Calculated properties

At the DFT-r2SCAN level, Ga2 In1 Sn2 in No. 127 shows an E above hull of 172 meV atom⁻¹, a cohesive energy of the solid of 2.75 eV atom⁻¹, a D(EF) of 0.51 per eV per atom, a bare linear specific-heat coefficient γb of 6.05 mJ/(mol K²), a mass density of 6.85 g/cm³ and a heat of formation with spin-orbit effects included of 0.175 eV atom⁻¹.